HSE06 gives a (112)-oriented BiOSe surface [I4/mmm] (top layer Bi, then Se, from the bulk band edges) a VBM depth below vacuum of 4.90 eV.